| formula | symmetry | system | method | DOS within ~0.4 eV of EF [states/eV per atom] | spin polarization near the Fermi level [%] | cell spin magnetic moment [μ_B] | largest single-site spin moment (m_max) [μ_B] |
|---|---|---|---|---|---|---|---|
| VHf2NbO8 | Cmm2 | Va_{O}⁰ center (site 4 of 4), supercell of 24 atoms | DFT (PBEsol) | 0.361 | 89.10 | 6.001 | 2.122 |